DFT results

C12H7NO3 in P-1
functional: HSE06
calculated band gap: 2.87 eV

vacancy-ordered double perovskite Rb2ZrCl6 in Fm-3m
functional: r2SCAN+rVV10
formation enthalpy: -2.34 eV per atom

Al5As2Sb3 in R-3m, -1% biaxial strain in the (11-20) plane
functional: PBEsol
wavenumber of the lowest-lying optical phonon at the Brillouin zone centre (negative if imaginary): 48.32 cm⁻¹

Ni3Si4 in R-3m
functional: LDA
remark: doubtful: it includes the strain energy of another functional's geometry
formation enthalpy: -0.49 eV per atom

C4H12Cl4N2Pt in Cmce
functional: HSE06
calculated band gap: 3.69 eV

NaB(OH)4 in P212121
functional: r²SCAN
high-frequency dielectric constant: 2.28
vibrational part of the static dielectric constant: 3.31
refractive index (RI): 1.51
refractive index anisotropy (Δn): 0.028
below-bandgap Fresnel reflectance: 0.041
electronic polarisability: 5.82 Å³ per formula unit
measured: NaB(OH)4 (P-1): refractive index = 1.439 (at 589 nm, least principal value)

YMnF5 in C2/c
functional: HSE06
maximum absolute site-projected moment within Mn spheres: 4.22 μB

SrCaV2O6 in Pmc21
functional: r2SCAN+U
⟨q_Bader⟩(Sr): 1.62 e
⟨q_Bader⟩(Ca): 1.63 e
⟨q_Bader⟩(V): 2.21 e
⟨q_Bader⟩(O): -1.28 e

chalcopyrite BeSiN2 in I-42d, free carriers (electrons)
functional: r2SCAN + SOC
maximum PF/τ at 300 K with a Seebeck coefficient of at least 100 μV/K in magnitude: 6.9 ×10¹⁰ W/(m K² s)

Rb3InV2O8 in P-3m1
functional: r2SCAN shifted to the HSE06 gap
RI (long-wavelength limit): 1.84
high-frequency dielectric constant: 3.38
index of refraction n for 589 nm light: 1.88
birefringence in the long-wavelength limit: 0.049
589 nm birefringence: 0.052
Vd: 31

MgRuIrO6 in P-31c
functional: r²SCAN
mean Mg Bader volume: 4.3 Å³
mean Ru Bader volume: 10.1 Å³
mean Ir Bader volume: 11.2 Å³
mean O Bader volume: 11.0 Å³

C5H5ClCuN3O2 in P21/c
functional: HSE06
calculated smallest valence-to-conduction band separation at the same k-point: 1.95 eV
calculated Eg (with SOC): 1.85 eV

C32H36Br2N4 in P-1
functional: r2SCAN+rVV10
volume per atom: 8.9 A^3/atom

Y2Pd3AuSi4 in P-4m2
functional: r²SCAN
NN Pd–Si separation: 2.38 Å
NN Au–Si separation: 2.51 Å
NN Y–Si separation: 3.16 Å

Sr3LaCu2O8 in Amm2
functional: r²SCAN
orbital-resolved DOS at EF for Sr 4d (eV⁻¹ per Sr atom): 0.012
orbital-resolved DOS at EF for La 5d (eV⁻¹ per La atom): 0.018
orbital-resolved DOS at EF for La 4f (eV⁻¹ per La atom): 0.007
orbital-resolved DOS at EF for Cu 3d (eV⁻¹ per Cu atom): 0.40
orbital-resolved DOS at EF for O 2p (eV⁻¹ per O atom): 0.18

CaMnTeO6 in P312, at 300 K
functional: r2SCAN+U
median mean free path (MFP) of heat-conducting phonons: 43 nm
median velocity of the phonons responsible for heat conduction: 3.3 km s⁻¹
median lifetime of heat-carrying phonons: 13 ps

KBi4F13 in I-4, vacancy on the K sublattice
functional: r2SCAN with HSE06 band edges
remark: further charges may be stable
ZPL of the conduction-band-to-defect transition (initial charge state 0): 5.35 eV
E_rel (e⁻ capture at q = 0): 2.76 eV
mean phonon energy ħω for electron capture at q = 0: 43 meV
lower bound on the electron–phonon coupling strength (Huang–Rhys S) for electron capture at defect charge 0: 64.5
classical CC-diagram barrier to nonradiative electron trapping by a defect of charge 0: 0.61 eV
luminescence band maximum for radiative capture of an electron by the defect with charge 0: 2.59 eV

Cu2GeSeS2 in Imm2
functional: r²SCAN
per-atom electron population of the occupied Cu(3d) states: 9.7
occupied Cu 3d band center relative to the Fermi level: -2.36 eV
per-atom electron population of the occupied Ge(4s) states: 1.3
occupied Ge 4s band center relative to the Fermi level: -10.73 eV
per-atom electron population of the occupied Ge(4p) states: 2.2
per-atom electron population of the occupied Se(4p) states: 4.5

La8Fe4Ti4SiAs3N12 in P4mm, double counting: fixed, bands: pbesol, kelvin: 600
functional: PBEsol+DMFT at 600 K with a fixed double counting
DMFT magnetic-ion character of the band-edge states (lesser of the two edge values, 0 if there is no gap or a broad band defines it): 0.00 %

Ta8Co in I4/mmm
functional: r²SCAN
m(Co): 1.40 μB

MgNi4As2 in P42/mnm
functional: r²SCAN
G: 43.4 GPa
tensile modulus: 119 GPa
transverse contraction ratio: 0.37
density ρ: 7.30 g/cc
incompressibility K: 149 GPa
universal elastic anisotropy index: 0.53

CoBiTe in Pmn21
functional: RPA@r2SCAN
formation enthalpy: -0.13 eV per atom

RbPdH3 in P63/mmc
functional: r²SCAN
volume per atom: 16.2 A^3/atom

SrMgSe2 in R3m
functional: PET-MAD-S 1.6 (machine-learned potential)
remark: without LO-TO splitting
highest optical phonon frequency at Γ: 278 cm⁻¹